Simulation summary

1. ZnSnAsP in R3m: r2SCAN + SOC (remark: The undoped crystal's own electrons and holes change the coefficient by 10 μV/K or more up to 10¹⁹ per cm³ at 600 K and up to 10¹⁹ at 900 K, and the second set's often at heavier doping and lower temperature too. Those values, of which some even have their sign reversed, hang on the gap, and on giving electrons and holes the same relaxation time. r2SCAN usually makes a gap too narrow. HSE06 gives these bands a gap of 0.57 eV) intrinsic S at T = 300 K (DOS scattering model) -385 μV/K, intrinsic S at T = 600 K (DOS scattering model) -193 μV/K, intrinsic S at T = 900 K (DOS scattering model) -138 μV/K
2. MgHg₂CdSe₄ in I4̄2m, No. 121: r2SCAN + SOC (remark: The undoped crystal's own electrons and holes change the coefficient by 10 μV/K or more up to 10¹⁸ per cm³ at 600 K and up to 10¹⁹ at 900 K, and the second set's often at heavier doping and lower temperature too. Those values, of which some even have their sign reversed, hang on the gap, and on giving electrons and holes the same relaxation time. r2SCAN usually makes a gap too narrow. HSE06 gives these bands a gap of 1.03 eV) intrinsic S at T = 600 K (DOS scattering model) -469 μV/K, intrinsic S at T = 900 K (DOS scattering model) -300 μV/K
3. antiperovskite K₃AuO: r2SCAN + SOC (remark: The undoped crystal's own electrons and holes change the coefficient by 10 μV/K or more up to 10¹⁹ per cm³ at 600 K and up to 10²⁰ at 900 K, and the second set's often at heavier doping and lower temperature too. Those values, of which some even have their sign reversed, hang on the gap, and on giving electrons and holes the same relaxation time. r2SCAN usually makes a gap too narrow. HSE06 gives these bands a gap of 1.39 eV) intrinsic S at T = 600 K (DOS scattering model) -526 μV/K, intrinsic S at T = 900 K (DOS scattering model) -354 μV/K
4. TlC3H2S in P-1: r2SCAN + SOC intrinsic S at T = 900 K (DOS scattering model) -769 μV/K
5. MgAgAs-type LuNiSb: HSE06 + SOC intrinsic S at T = 300 K (DOS scattering model) 477 μV/K, intrinsic S at T = 600 K (DOS scattering model) 247 μV/K, intrinsic S at T = 900 K (DOS scattering model) 172 μV/K
6. 1T-HfSe2 in P-3m1: r2SCAN + SOC (remark: The undoped crystal's own electrons and holes change the coefficient by 10 μV/K or more up to 10¹⁸ per cm³ at 600 K and up to 10¹⁹ at 900 K, and the second set's often at heavier doping and lower temperature too. Those values hang on the gap, and on giving electrons and holes the same relaxation time. r2SCAN usually makes a gap too narrow. HSE06 gives these bands a gap of 0.96 eV) intrinsic S at T = 600 K (DOS scattering model) 344 μV/K, intrinsic S at T = 900 K (DOS scattering model) 224 μV/K
7. ZnInAlSe4 in I-4: r2SCAN + SOC intrinsic S at T = 900 K (DOS scattering model) -995 μV/K
8. 1T-PtSe₂ in P3̄m1, No. 164: HSE06 + SOC intrinsic S at T = 300 K (DOS scattering model) -13 μV/K, intrinsic S at T = 600 K (DOS scattering model) 16 μV/K, intrinsic S at T = 900 K (DOS scattering model) 34 μV/K
9. Hf₃Pt₄Bi₂Sb₂ in I4̄2m, No. 121: HSE06 + SOC intrinsic S at T = 600 K (DOS scattering model) -569 μV/K, intrinsic S at T = 900 K (DOS scattering model) -392 μV/K
10. Ba₃Sr₃Sb₂N₂ in P6₃/mmc, No. 194: r2SCAN + SOC (remark: The undoped crystal's own electrons and holes change the coefficient by 10 μV/K or more up to 10¹⁸ per cm³ at 900 K, and the second set's often at heavier doping and lower temperature too. Those values hang on the gap, and on giving electrons and holes the same relaxation time. r2SCAN usually makes a gap too narrow. HSE06 gives these bands a gap of 1.25 eV) intrinsic S at T = 600 K (DOS scattering model) 537 μV/K, intrinsic S at T = 900 K (DOS scattering model) 308 μV/K
11. spinel Y₂ZnSe₄: r2SCAN + SOC (remark: The undoped crystal's own electrons and holes change the coefficient by 10 μV/K or more up to 10¹⁸ per cm³ at 600 K and up to 10¹⁹ at 900 K, and the second set's often at heavier doping and lower temperature too. Those values, of which some even have their sign reversed, hang on the gap, and on giving electrons and holes the same relaxation time. r2SCAN usually makes a gap too narrow. HSE06 gives these bands a gap of 0.91 eV) intrinsic S at T = 300 K (DOS scattering model) -840 μV/K, intrinsic S at T = 600 K (DOS scattering model) -440 μV/K, intrinsic S at T = 900 K (DOS scattering model) -306 μV/K
12. Mg2C in Fm-3m: r2SCAN + SOC (remark: The undoped crystal's own electrons and holes change the coefficient by 10 μV/K or more up to 10¹⁸ per cm³ at 900 K, and the second set's often at heavier doping and lower temperature too. Those values hang on the gap, and on giving electrons and holes the same relaxation time. r2SCAN usually makes a gap too narrow. HSE06 gives these bands a gap of 1.39 eV) intrinsic S at T = 600 K (DOS scattering model) -918 μV/K, intrinsic S at T = 900 K (DOS scattering model) -620 μV/K
13. B2 RhGa in Pm-3m: r2SCAN + SOC (remark: The undoped crystal's own electrons and holes change the coefficient by 10 μV/K or more up to 10²¹ per cm³ at 300 K, up to 10²¹ at 600 K and up to 10²¹ at 900 K, and the second set's often at heavier doping and lower temperature too. Those values, of which some even have their sign reversed, hang on the overlap, and on giving electrons and holes the same relaxation time. HSE06 gives these bands no gap) intrinsic S at T = 300 K (DOS scattering model) 13 μV/K, intrinsic S at T = 600 K (DOS scattering model) 26 μV/K, intrinsic S at T = 900 K (DOS scattering model) 33 μV/K
14. HoP₅ in P2₁/m, No. 11: r2SCAN + SOC (remark: The undoped crystal's own electrons and holes change the coefficient by 10 μV/K or more up to 10¹⁹ per cm³ at 600 K and up to 10²⁰ at 900 K, and the second set's often at heavier doping and lower temperature too. Those values, of which some even have their sign reversed, hang on the gap, and on giving electrons and holes the same relaxation time. r2SCAN usually makes a gap too narrow. In the DFT code and without spin-orbit coupling, HSE06 gives these bands a gap of 0.67 eV) intrinsic S at T = 300 K (DOS scattering model) -190 μV/K, intrinsic S at T = 600 K (DOS scattering model) -200 μV/K, intrinsic S at T = 900 K (DOS scattering model) -192 μV/K
15. Ga₃AsSe₃ in Cm, No. 8: r2SCAN + SOC (remark: The undoped crystal's own electrons and holes change the coefficient by 10 μV/K or more up to 10¹⁸ per cm³ at 900 K, and the second set's often at heavier doping and lower temperature too. Those values hang on the gap, and on giving electrons and holes the same relaxation time. r2SCAN usually makes a gap too narrow. HSE06 gives these bands a gap of 1.31 eV) intrinsic S at T = 600 K (DOS scattering model) -646 μV/K, intrinsic S at T = 900 K (DOS scattering model) -421 μV/K